Computed values

Within r²SCAN+rVV10, CrGeOS [R3m] is found to have a volume of 15.1 Å³/atom.
MgAl2Te2Se2 [P1] (at 600 K) was studied in r²SCAN+rVV10, where its frequency below which heat is carried (50%) equals 37 cm-1 and its frequency below which heat is carried (90%) equals 89 cm-1.
ZrRuRhGa [F-43m] was studied in LDA, where its formation energy equals -0.78 eV/atom.
manganoquadratite (AgMnAsS3) was studied in HSE06, where its theoretical least direct gap equals 2.06 eV.
AuCu3-type YSn3 was studied in PET-MAD-S 1.6 (machine-learned potential), where its volume equals 25.9 Å³/atom.
Within r²SCAN shifted to the HSE06 gap, GeO2 [C2221] is found to have an onset of direct absorption at 1 per μm of 6.07 eV, a theoretical onset above band gap of 0.57 eV, an onset of direct absorption at 10 per μm of 6.41 eV, a direct absorption at 589 nm of 0.00 per μm and an efficiency of an ideal solar cell 0.5 μm thick by direct absorption of 0.0 %.
Ta2AuZn [P4/mmm] was studied in r2SCAN, where its resistivity times mean free path, ρλ (in the basal plane) equals 7.423 10⁻¹⁶ Ω m² and its resistivity times mean free path, ρλ (along c) equals 21.91 10⁻¹⁶ Ω m².
Hg3BeTe4 [I-42m] was studied in r²SCAN+rVV10, where its electron mass (in the ab plane) equals 0.049 m_e and its electron mass (along c) equals 0.065 m_e.
Within r²SCAN+rVV10 with HSE06 band edges, a substitutional lithium impurity at the magnesium site in Mg2Cd2TeSe3 [C2] (in the growth that favours it most) (remark: further charges may be stable) is found to have a formation energy with Fermi level in mid gap of 0.35 eV.
Within PET-OMat-S (machine-learned potential), MgGeP2 [P-4m2] (-1% uniaxial strain along [100]) is found to have a lowest optical phonon at the zone centre (negative if imaginary) of 100.9 cm⁻¹.
Within HSE06, Sc3AlN4 [C2/m] is found to have a theoretical band gap of 1.33 eV.
Within r2SCAN, ThMg3Rh4 [R-3m] is found to have a states at the Fermi level of 0.30 per eV per atom.